Computed values

Crystal & Space group & Theory & Result \\
\hline
Cd$_3$ZnTe$_2$Se$_2$ & P1, no. 1 & PBEsol & unit cell volume 235.6 Å³; number of atoms in the cell 8 \\
Al$_2$S$_2$Te & I4$_1$md, no. 109 & SevenNet-0 (machine-learned potential) & unit cell volume 529.9 Å³; number of formula units Z 4; volume per atom 26.49 Å³ \\